Computed values

r2SCAN with HSE06 band edges gives a Cu-on-Si antisite defect (CuSi) in Cu2CdSiSe4 (Pmn21, no. 31) (under the most favorable growth conditions for the defect) an E_form at the VBM (q = -3) of 5.07 eV.

r2SCAN+rVV10 with HSE06 band edges predicts that a P substitutional on S (PS) in Rb2GeS3 (C2/m, no. 12) (4g (0, 0.26, 0), in the defect's most favourable growth limit) has an E_form at the VBM (q = +1) of -0.01 eV, an E_form at the VBM (q = 0) of 1.23 eV and an E_form at the VBM (q = -1) of 2.97 eV.

r2SCAN with HSE06 band edges gives a Cl substitutional on Se (ClSe) in ruthenium molybdenum selenide (RuMo2Se4) (P-1, no. 2) (most favourable growth environment for this defect, position 2i, (x, y, z) = (0.28, 0.79, 0.78)) an E_form at the VBM (q = +1) of 0.04 eV and an E_form at the VBM (q = 0) of 0.92 eV.

r2SCAN with HSE06 band edges predicts that Mg on Cu's site in Ca2CuZn2P3 (P63/mmc) (in the growth that favours it most) has an E_form at the VBM (q = +1) of 1.18 eV and an E_form at the VBM (q = 0) of 2.04 eV.

r2SCAN with HSE06 band edges gives a Ti vacancy defect (VTi) in lead titanium oxide (PbTi2O6) (C2/m, no. 12) (assuming phase equilibrium with the bulk decomposition products) an E_form at the VBM (q = +3) of -0.54 eV, an E_form at the VBM (q = +1) of 1.97 eV, an E_form at the VBM (q = 0) of 3.47 eV, an E_form at the VBM (q = -1) of 4.98 eV, an E_form at the VBM (q = -2) of 6.92 eV and an E_form at the VBM (q = -3) of 9.73 eV.

r2SCAN with HSE06 band edges predicts that C on P's site in MgP2 (P43212) (site 8b at 0.02 0.02 0.63, in the growth that favours it most) has an E_form at the VBM (q = +1) of 2.08 eV, an E_form at the VBM (q = 0) of 2.46 eV and an E_form at the VBM (q = -1) of 3.47 eV.

r2SCAN+rVV10 with HSE06 band edges predicts that interstitial C in α-GeTe (R3m) (in the growth that favours it most) has an E_form at the VBM (q = 0) of 3.71 eV, an E_form at the VBM (q = -1) of 3.71 eV and an E_form at the VBM (q = -2) of 3.72 eV.

r2SCAN with HSE06 band edges gives La on Sr's site in cubic SrTiO3 (Pm-3m) (in the growth that favours it most) (remark: further charges may be stable; The perfect crystal gains by a distortion that a defect or a carrier set off in another calculation, so it is probably unstable at 0 K, and these numbers are for the undistorted form) an E_form at the VBM (q = +1) of -3.14 eV and an E_form at the VBM (q = 0) of 0.20 eV.